First-principles data

compound; space group; theory; result
RhBF6; P-1; r²SCAN; "cell volume V 1039 Å³; number of formula units Z 10"
orthorhombic Cs2CrO4; Pnma; r²SCAN; "cell volume V 596.1 Å³; number of atoms in the cell 28"
monoclinic Sc2SnSe5; C2/m; r2SCAN+rVV10; "cell volume V 407.5 Å³; number of atoms in the cell 16; volume per atom 25.47 Å³"
tetragonal K4CrCl6; P4/mnc; r2SCAN+U+rVV10; "cell volume V 583.7 Å³; number of formula units Z 2"
alpha-quartz SiO2; P3221; PBEsol+D3(BJ); cell volume V (Z = 3) 111.1 Å³
Cs2FeTiO4; I-4; GGA-PBE; "cell volume V 308.2 Å³; number of formula units Z 2"
ottemannite Sn2S3; Pnma; r2SCAN+rVV10; "cell volume V (Z = 4) 475.0 Å³; volume per atom 23.75 Å³"
tetragonal Sr4Sc4InGa3; I4mm; GGA-PBEsol; "cell volume V 685.7 Å³; number of formula units Z 2"
tetragonal YSc2AlN4; I-4m2; PET-OMat-S (machine-learned potential); "cell volume V 189.1 Å³; number of atoms in the cell 16; volume per atom 11.82 Å³"
monoclinic Pb3Zn2STe4; Cm; HSE; cell volume V (Z = 2) 719.5 Å³
triclinic Rb2Sn3O7; P-1; r²SCAN; "cell volume V 410.9 Å³; number of formula units Z 2; volume per atom 17.12 Å³"
hexagonal NaCdSb; P63/mmc; rSCAN; "cell volume V 172.6 Å³; number of formula units Z 2"